cesium tin oxide (Cs₄SnO₄) (P2₁/c) / r2SCAN+rVV10 shifted to the HSE06 gap / refractive index along the a axis at 589 nm 1.82 / refractive index at 589 nm for light polarized along b 1.82 / refractive index at 589 nm normal to the ab plane 1.84
francium lithium cadmium oxide (FrLiCdO₂) (C2/m) / r2SCAN shifted to the HSE06 gap / principal index of refraction at λ = 589 nm with vibration direction 18° from c 1.98 / n(589 nm) at 29° from the a axis 2.10 / refractive index at 589 nm for light polarized along b 2.10
KCrGeSe₃ (P2₁/m) / r2SCAN+rVV10 shifted to the HSE06 gap / principal index of refraction at λ = 589 nm with vibration direction 17° from c 2.90 / n(589 nm) at 37° from the a axis 3.30 / refractive index at 589 nm for light polarized along b 4.43
Tb₂Te₄O₁₁ (C2/c) / r2SCAN shifted to the HSE06 gap / principal index of refraction at λ = 589 nm with vibration direction 46° from c 2.00 / refractive index at 589 nm for light polarized along b 2.14 / n(589 nm) at 30° from the a axis 2.26
FeCrTeO₆ (P4₂nm) / r2SCAN+U shifted to the HSE06 gap / index of refraction at 589 nm for light polarized perpendicular to the c-axis 2.18 / refractive index n_c at 589 nm 2.33
C₁₀H₁₂N₂O₁₀Zn₂ (P2₁/c) / r2SCAN+rVV10 shifted to the HSE06 gap / principal index of refraction at λ = 589 nm with vibration direction 13° from c 1.61 / refractive index at 589 nm for light polarized along b 1.66 / n(589 nm) at 55° from the a axis 1.70
TlYGeCl₆ (P312) / r2SCAN+rVV10 shifted to the HSE06 gap / index of refraction at 589 nm for light polarized perpendicular to the c-axis 1.99 / refractive index n_c at 589 nm 1.95
barium cerium nickel oxide (Ba₂CeNiO₅) (Cmc2₁) / r2SCAN+U shifted to the HSE06 gap / refractive index along the a axis at 589 nm 2.13 / refractive index at 589 nm for light polarized along b 2.12 / refractive index n_c at 589 nm 1.98
C4H8Li2O8 (P-1) / r2SCAN+rVV10 shifted to the HSE06 gap / n (λ = 589 nm, E at 20° to b) 1.54 / principal refractive index at 589 nm (axis nearly normal to the ab plane) 1.57 / n(589 nm) at 10° from the a axis 1.60
C₁₅H₁₂MoN₂O₆ (P-1) / r2SCAN+rVV10 shifted to the HSE06 gap / n (λ = 589 nm, E at 34° to b) 1.65 / n(589 nm) at 40° from the a axis 2.10 / principal index of refraction at λ = 589 nm with vibration direction 47° from c 3.01
potassium lithium strontium chloride (KLiSr₂Cl₆) (R3) / r2SCAN+rVV10 shifted to the HSE06 gap / index of refraction at 589 nm for light polarized perpendicular to the c-axis 1.64 / refractive index n_c at 589 nm 1.63
Th4PaO10 (I4/m) / r2SCAN shifted to the HSE06 gap / index of refraction at 589 nm for light polarized perpendicular to the c-axis 2.20 / refractive index n_c at 589 nm 2.43
copper(II) sulfate (Pnma) / r2SCAN shifted to the HSE06 gap / refractive index along the a axis at 589 nm 1.79 / refractive index at 589 nm for light polarized along b 1.84 / refractive index n_c at 589 nm 1.80 [observed: refractive index 1.733 (at 589 nm, 298 K)]
ZnAl₂Se₂S₂ (C2) / r2SCAN shifted to the HSE06 gap / refractive index along the a axis at 589 nm 2.36 / refractive index at 589 nm for light polarized along b 2.37 / refractive index at 589 nm normal to the ab plane 2.39
sodium lithium plutonium bromide (NaLi₂PuBr₆) (R3) / r2SCAN+rVV10 shifted to the HSE06 gap / index of refraction at 589 nm for light polarized perpendicular to the c-axis 1.78 / refractive index n_c at 589 nm 1.77
RbLi2PaBr8 (C2/m) / r2SCAN+rVV10 shifted to the HSE06 gap / principal index of refraction at λ = 589 nm with vibration direction 45° from c 1.78 / n(589 nm) at 13° from the a axis 1.82 / refractive index at 589 nm for light polarized along b 1.85
lithium lanthanum fluoride (LiLaF₄) (I4₁/a) / r2SCAN shifted to the HSE06 gap / index of refraction at 589 nm for light polarized perpendicular to the c-axis 1.49 / refractive index n_c at 589 nm 1.51
sodium zirconium chloride (R-3) / r2SCAN+rVV10 shifted to the HSE06 gap / index of refraction at 589 nm for light polarized perpendicular to the c-axis 1.81 / refractive index n_c at 589 nm 1.80
strontium platinum bromide (Sr₂PtBr₈) (C2/m) / r2SCAN+rVV10 shifted to the HSE06 gap / n(589 nm) at 22° from the a axis 2.16 / refractive index at 589 nm for light polarized along b 2.25 / principal index of refraction at λ = 589 nm with vibration direction 25° from c 2.38
BaSb₂P (C2/m) / r2SCAN+rVV10 shifted to the HSE06 gap / n(589 nm) at 39° from the a axis 3.61 / refractive index at 589 nm for light polarized along b 4.31 / principal index of refraction at λ = 589 nm with vibration direction 15° from c 4.38
CsAuC2 (P4/mmm) / r2SCAN shifted to the HSE06 gap+SOC / index of refraction at 589 nm for light polarized perpendicular to the c-axis 1.75 / refractive index n_c at 589 nm 2.68
strontium metaniobate (C2/m) / r2SCAN shifted to the HSE06 gap / refractive index at 589 nm for light polarized along b 1.97 / principal index of refraction at λ = 589 nm with vibration direction 5° from c 1.97 / n (λ = 589 nm, E nearly ⊥ bc) 2.11
C₁₄H₆Br₂S₄ (P2₁/c) / r2SCAN+rVV10 shifted to the HSE06 gap / n(589 nm) at 15° from the a axis 1.79 / refractive index at 589 nm for light polarized along b 2.25 / principal index of refraction at λ = 589 nm with vibration direction 19° from c 3.48
BaNi₃V₂O₈(OH)₂ (R-3m) / r2SCAN+U shifted to the HSE06 gap / index of refraction at 589 nm for light polarized perpendicular to the c-axis 2.05 / refractive index n_c at 589 nm 2.09
C₁₁H₁₆O₂S₅ (P2₁) / r2SCAN+rVV10 shifted to the HSE06 gap / refractive index at 589 nm for light polarized along b 1.83 / n(589 nm) at 32° from the a axis 1.85 / principal index of refraction at λ = 589 nm with vibration direction 39° from c 2.11
NaBaIF₂ (P4mm) / r2SCAN shifted to the HSE06 gap+SOC / index of refraction at 589 nm for light polarized perpendicular to the c-axis 1.70 / refractive index n_c at 589 nm 1.66
La(SH)S (P21/m) / r2SCAN shifted to the HSE06 gap / refractive index at 589 nm normal to the ab plane 2.28 / refractive index at 589 nm for light polarized along b 2.33 / refractive index along the a axis at 589 nm 2.40
lithium chloride (LiCl₅) (Cm) / r2SCAN+rVV10 shifted to the HSE06 gap / refractive index at 589 nm for light polarized along b 1.58 / n (λ = 589 nm, E nearly ⊥ bc) 1.75 / principal index of refraction at λ = 589 nm with vibration direction 5° from c 2.45
YScO2Te (P21/m) / r2SCAN shifted to the HSE06 gap / refractive index n at 589 nm for polarisation normal to (100) 2.52 / refractive index at 589 nm for light polarized along b 2.57 / refractive index n_c at 589 nm 2.73
TlCuScF6 (C2) / r2SCAN shifted to the HSE06 gap / n(589 nm) at 42° from the a axis 1.50 / refractive index at 589 nm for light polarized along b 1.54 / principal index of refraction at λ = 589 nm with vibration direction 44° from c 1.55
rubidium barium protactinium oxide (Rb₃Ba₂PaO₆) (C2/m) / r2SCAN shifted to the HSE06 gap / refractive index at 589 nm normal to the ab plane 1.82 / refractive index along the a axis at 589 nm 1.87 / refractive index at 589 nm for light polarized along b 1.87
SrAcCuO4 (Cmcm) / r2SCAN shifted to the HSE06 gap / refractive index along the a axis at 589 nm 4.06 / refractive index at 589 nm for light polarized along b 2.91 / refractive index n_c at 589 nm 4.50